Computed values

1. copper aluminum diselenide (CuAlSe2) (P3m1): r2SCAN lowest ω_opt(Γ) (< 0 if imaginary) 49.47 cm^-1
2. AlBGa2Sb4 (R3m): PET-MAD-S 1.6 (machine-learned potential) lowest ω_opt(Γ) (< 0 if imaginary) 42.99 cm^-1
3. CaPt4Ge2 (calcium platinum germanide) (P4_2/mnm): PBEsol lowest ω_opt(Γ) (< 0 if imaginary) 54.58 cm^-1
4. GeSi (Amm2), on the lattice of SiSn: PET-OMat-S (machine-learned potential) lowest ω_opt(Γ) (< 0 if imaginary) 77.09 cm^-1
5. intermetallic TaRuCo (P6_3/mmc), +3% uniaxial strain along [0001]: PBEsol lowest ω_opt(Γ) (< 0 if imaginary) 90.84 cm^-1
6. Cd3Hg2Se2Te3 (R3m): PBEsol lowest ω_opt(Γ) (< 0 if imaginary) 17.18 cm^-1, isotropic average of the lattice thermal conductivity tensor at 300 K 1.419 W m-1 K-1, κL perpendicular to c at 300 K 1.633 W m-1 K-1, isotopically pure lattice thermal conductivity κ_pure at 300 K, averaged over x, y and z 1.426 W m-1 K-1
7. intermetallic FeCd2Ag (P4/mmm), +3% biaxial strain in the (001) plane: HSE12s (remark: doubtful) lowest ω_opt(Γ) (< 0 if imaginary) 74.08 cm^-1
8. intermetallic PdPtSn4 (P4/mmm): HSE06 lowest ω_opt(Γ) (< 0 if imaginary) 70.23 cm^-1